monoclinic Ca2 Mn1 O6 Zr1 [P21/c], calculated at 300 K
functional: r2SCAN+U
cubic anharmonic force as a percentage of the harmonic force at classical thermal displacements: 14
100 × τ_4ph⁻¹/τ_total⁻¹ for heat-carrying modes: 9
percentage contribution of tunneling to thermal conductivity: 10

hexagonal CuAlO2(10-10)/MgO(100) heterojunction
functional: r2SCAN+rVV10 with HSE06 band edges
hole barrier from CuAlO2 into MgO: 2.28 eV
electron barrier from MgO into CuAlO2: -0.91 eV

orthorhombic Au1 Ca4 In1 N2 [Amm2]
functional: HSE06
calculated electronic band gap: 0.0 eV

Ni4Si [Cmmm]
functional: r²SCAN
calculated density: 8.37 g/cc
decomposition energy (negative if stable): 25 meV per atom
cohesive energy: 4.98 eV atom⁻¹
DOS at the Fermi level: 0.84 per eV per atom

orthorhombic Cd2 O1 Se1 [Pnma]
functional: r²SCAN
vibrational Helmholtz energy A_vib at 50 K: 31 meV per atom
vibrational Helmholtz energy A_vib at 100 K: 25 meV per atom
vibrational Helmholtz energy A_vib at 200 K: 1 meV per atom
vibrational Helmholtz energy A_vib at 298 K: -33 meV per atom
vibrational Helmholtz energy A_vib at 600 K: -181 meV per atom
vibrational Helmholtz energy A_vib at 1000 K: -435 meV per atom

triclinic C12H14N2O3S [P-1]
functional: r2SCAN+rVV10
elastic tensor component C44: 7.3 GPa
elastic tensor component C55: 5.2 GPa
elastic tensor component C66: 5.0 GPa
elastic tensor component C14: -0.1 GPa
elastic tensor component C15: 1.7 GPa
elastic tensor component C16: 0.4 GPa

monoclinic AgMnF4·4H2O [P21/m]
functional: HSE06
calculated electronic band gap: 1.8 eV

wurtzite MgS [P63mc], (10-10) surface
functional: band alignment in G0W0 (on r2SCAN's bands)
G0W0 ionization potential of the most stable surface: 8.15 eV
surface electron affinity from one-shot GW: 2.53 eV

monoclinic C4H14Li2O12P4 [C2/c], electron carriers
functional: HSE06+SOC
300 K Seebeck coefficient when doped to 1e+18 carriers per cubic centimeter: -451 uV/K
300 K Seebeck coefficient when doped to 1e+19 carriers per cubic centimeter: -257 uV/K
300 K Seebeck coefficient when doped to 1e+20 carriers per cubic centimeter: -95 uV/K
300 K Seebeck coefficient when doped to 1e+21 carriers per cubic centimeter: -21 uV/K

KYGeS4 [P21]
functional: r²SCAN
remark: signs depend on the cell's orientation
second-order nonlinear coefficient d22: 9.66 pm/V
second-order nonlinear coefficient d23: -2.53 pm/V
second-order nonlinear coefficient d16: -2.06 pm/V
second-order nonlinear coefficient d14: 0.40 pm/V

monoclinic Rb2 Sn2 Sr1 Te4 [C2/m]
functional: MACE-MPA-0 (machine-learned potential)
formation enthalpy: -0.9 eV atom⁻¹

CrO2 [Pnma]
functional: r2SCAN+U
calculated density: 4.47 g/cc
experiment: CrO2 (rutile, P42/mnm): density = 4.89 g/cm³ (X-ray density)